{"formula": "Zn₃CoO₄", "sg": "Pmn2₁", "xc": "r2SCAN+U", "conventional cell volume (Z = 2) [Å³]": 189.9}
{"formula": "Cs₂Na₄CuAgO₄", "sg": "Cmmm", "xc": "PBEsol+U", "unit cell volume [Å³]": 432.2, "number of atoms in the cell": 24}